Simulation summary

Task: estimate the r2SCAN with HSE06 band edges result for Ca on Ga's site in Ca5Ga6O14 [Cmc21] (site 8b at 0.24 0.1 0.27) (remark: further charges may be stable).
Answer: zero-phonon line energy E_ZPL for capture of an electron by the defect with charge 0 3.36 eV, Franck-Condon shift d_FC for capture of an electron by a center of charge 0 1.09 eV, mean energy of the phonons coupled to electron capture by a center of charge 0 54 meV, lower limit of the Huang-Rhys parameter for electron capture at q = 0 20.3, classical ΔE_b for nonradiative electron capture at charge 0 1.17 eV and PL peak position for radiative electron capture by the 0 charge state 2.26 eV